{"compound": "Bi2CaO6", "space_group": "No. 162", "system": "electron transport", "method": "r2SCAN + SOC", "300 K Seebeck coefficient when doped to 1e+18 carriers per cubic centimeter [uV/K]": -371, "300 K Seebeck coefficient when doped to 1e+19 carriers per cubic centimeter [uV/K]": -184, "300 K Seebeck coefficient when doped to 1e+20 carriers per cubic centimeter [uV/K]": -56}
{"compound": "SSe2Y2", "space_group": "No. 63", "system": "electron transport", "method": "r2SCAN + SOC", "remark": "The undoped crystal's own electrons and holes change the coefficient by 10 μV/K or more up to 10¹⁸ per cm³ at 900 K, and the second set's often at heavier doping and lower temperature too. Those values hang on the gap, and on giving electrons and holes the same relaxation time. r2SCAN usually makes a gap too narrow. HSE06 gives these bands a gap of 1.27 eV", "300 K Seebeck coefficient when doped to 1e+18 carriers per cubic centimeter [uV/K]": -425, "300 K Seebeck coefficient when doped to 1e+19 carriers per cubic centimeter [uV/K]": -233, "300 K Seebeck coefficient when doped to 1e+20 carriers per cubic centimeter [uV/K]": -79}
{"compound": "NiRuSn2Ta2", "space_group": "No. 122", "system": "electron transport", "method": "r2SCAN + SOC", "remark": "The undoped crystal's own electrons and holes change the coefficient by 10 μV/K or more up to 10¹⁹ per cm³ at 600 K and up to 10¹⁹ at 900 K, and the second set's often at heavier doping and lower temperature too. Those values hang on the gap, and on giving electrons and holes the same relaxation time. HSE06 gives these bands a gap of 0.64 eV", "300 K Seebeck coefficient when doped to 1e+18 carriers per cubic centimeter [uV/K]": -512, "300 K Seebeck coefficient when doped to 1e+19 carriers per cubic centimeter [uV/K]": -317, "300 K Seebeck coefficient when doped to 1e+20 carriers per cubic centimeter [uV/K]": -140, "300 K Seebeck coefficient when doped to 1e+21 carriers per cubic centimeter [uV/K]": -40}
{"compound": "HfPt4Sb4Ti2", "space_group": "No. 121", "system": "hole-type charge carriers", "method": "r2SCAN + SOC", "remark": "The undoped crystal's own electrons and holes change the coefficient by 10 μV/K or more up to 10¹⁹ per cm³ at 900 K, and the second set's often at heavier doping and lower temperature too. Those values hang on the gap, and on giving electrons and holes the same relaxation time. HSE06 gives these bands a gap of 1.36 eV", "300 K Seebeck coefficient when doped to 1e+18 carriers per cubic centimeter [uV/K]": 587, "300 K Seebeck coefficient when doped to 1e+19 carriers per cubic centimeter [uV/K]": 390, "300 K Seebeck coefficient when doped to 1e+20 carriers per cubic centimeter [uV/K]": 210, "300 K Seebeck coefficient when doped to 1e+21 carriers per cubic centimeter [uV/K]": 84}
{"compound": "BiHfRh", "space_group": "No. 216", "system": "electron transport", "method": "HSE06 + SOC", "300 K Seebeck coefficient when doped to 1e+18 carriers per cubic centimeter [uV/K]": -330, "300 K Seebeck coefficient when doped to 1e+19 carriers per cubic centimeter [uV/K]": -154, "300 K Seebeck coefficient when doped to 1e+20 carriers per cubic centimeter [uV/K]": -57, "300 K Seebeck coefficient when doped to 1e+21 carriers per cubic centimeter [uV/K]": -70}
{"compound": "BaO6SbTa", "space_group": "No. 163", "system": "hole-type charge carriers", "method": "HSE06 + SOC", "300 K Seebeck coefficient when doped to 1e+18 carriers per cubic centimeter [uV/K]": 627, "300 K Seebeck coefficient when doped to 1e+19 carriers per cubic centimeter [uV/K]": 431, "300 K Seebeck coefficient when doped to 1e+20 carriers per cubic centimeter [uV/K]": 252, "300 K Seebeck coefficient when doped to 1e+21 carriers per cubic centimeter [uV/K]": 118}
{"compound": "O9Sb2Sr3Zn", "space_group": "No. 164", "system": "electron transport", "method": "r2SCAN + SOC", "300 K Seebeck coefficient when doped to 1e+18 carriers per cubic centimeter [uV/K]": -312, "300 K Seebeck coefficient when doped to 1e+19 carriers per cubic centimeter [uV/K]": -135, "300 K Seebeck coefficient when doped to 1e+20 carriers per cubic centimeter [uV/K]": -36}
{"compound": "magnesium orthosilicate (Mg2SiO4)", "space_group": "No. 227", "system": "hole-type charge carriers", "method": "r2SCAN + SOC", "300 K Seebeck coefficient when doped to 1e+18 carriers per cubic centimeter [uV/K]": 853, "300 K Seebeck coefficient when doped to 1e+19 carriers per cubic centimeter [uV/K]": 655, "300 K Seebeck coefficient when doped to 1e+20 carriers per cubic centimeter [uV/K]": 457, "300 K Seebeck coefficient when doped to 1e+21 carriers per cubic centimeter [uV/K]": 259}
{"compound": "lithium antimonate (LiSbO3)", "space_group": "No. 52", "system": "electron transport", "method": "r2SCAN + SOC", "300 K Seebeck coefficient when doped to 1e+18 carriers per cubic centimeter [uV/K]": -387, "300 K Seebeck coefficient when doped to 1e+19 carriers per cubic centimeter [uV/K]": -198, "300 K Seebeck coefficient when doped to 1e+20 carriers per cubic centimeter [uV/K]": -62}
{"compound": "CaB2O4", "space_group": "Pbcn", "system": "electrons", "method": "r2SCAN + SOC", "300 K Seebeck coefficient when doped to 1e+18 carriers per cubic centimeter [uV/K]": -414, "300 K Seebeck coefficient when doped to 1e+19 carriers per cubic centimeter [uV/K]": -223, "300 K Seebeck coefficient when doped to 1e+20 carriers per cubic centimeter [uV/K]": -74}
{"compound": "LaGaTiO5", "space_group": "C2/c", "system": "holes", "method": "HSE06 + SOC", "300 K Seebeck coefficient when doped to 1e+18 carriers per cubic centimeter [uV/K]": 691, "300 K Seebeck coefficient when doped to 1e+19 carriers per cubic centimeter [uV/K]": 493, "300 K Seebeck coefficient when doped to 1e+20 carriers per cubic centimeter [uV/K]": 298, "300 K Seebeck coefficient when doped to 1e+21 carriers per cubic centimeter [uV/K]": 130}
{"compound": "Ba3Mg2Sb4", "space_group": "No. 12", "system": "hole-type charge carriers", "method": "r2SCAN + SOC", "remark": "The undoped crystal's own electrons and holes change the coefficient by 10 μV/K or more up to 10²⁰ per cm³ at 300 K, up to 10²⁰ at 600 K and up to 10²⁰ at 900 K, and the second set's often at heavier doping and lower temperature too. Those values, of which some even have their sign reversed, hang on the overlap, and on giving electrons and holes the same relaxation time. r2SCAN can close a real gap. HSE06 gives these bands no gap", "300 K Seebeck coefficient when doped to 1e+18 carriers per cubic centimeter [uV/K]": -15, "300 K Seebeck coefficient when doped to 1e+19 carriers per cubic centimeter [uV/K]": -10, "300 K Seebeck coefficient when doped to 1e+20 carriers per cubic centimeter [uV/K]": 35}
{"compound": "sodium octafluoroprotactinate(V) (Na3PaF8)", "space_group": "No. 139", "system": "electron transport", "method": "r2SCAN + SOC", "remark": "The electrons are so heavy that they may hop rather than move in bands, which the calculation assumes", "300 K Seebeck coefficient when doped to 1e+18 carriers per cubic centimeter [uV/K]": -839, "300 K Seebeck coefficient when doped to 1e+19 carriers per cubic centimeter [uV/K]": -640, "300 K Seebeck coefficient when doped to 1e+20 carriers per cubic centimeter [uV/K]": -442, "300 K Seebeck coefficient when doped to 1e+21 carriers per cubic centimeter [uV/K]": -240}
{"compound": "CdO6Sb2", "space_group": "No. 162", "system": "electron transport", "method": "r2SCAN + SOC", "300 K Seebeck coefficient when doped to 1e+18 carriers per cubic centimeter [uV/K]": -325, "300 K Seebeck coefficient when doped to 1e+19 carriers per cubic centimeter [uV/K]": -145, "300 K Seebeck coefficient when doped to 1e+20 carriers per cubic centimeter [uV/K]": -39}
{"compound": "TmVO4", "space_group": "I41/amd", "system": "electrons", "method": "r2SCAN + SOC", "300 K Seebeck coefficient when doped to 1e+18 carriers per cubic centimeter [uV/K]": -517, "300 K Seebeck coefficient when doped to 1e+19 carriers per cubic centimeter [uV/K]": -321, "300 K Seebeck coefficient when doped to 1e+20 carriers per cubic centimeter [uV/K]": -142, "300 K Seebeck coefficient when doped to 1e+21 carriers per cubic centimeter [uV/K]": -38}
{"compound": "CdCu2S4Si", "space_group": "No. 121", "system": "hole-type charge carriers", "method": "r2SCAN + SOC", "300 K Seebeck coefficient when doped to 1e+18 carriers per cubic centimeter [uV/K]": 607, "300 K Seebeck coefficient when doped to 1e+19 carriers per cubic centimeter [uV/K]": 412, "300 K Seebeck coefficient when doped to 1e+20 carriers per cubic centimeter [uV/K]": 239, "300 K Seebeck coefficient when doped to 1e+21 carriers per cubic centimeter [uV/K]": 116}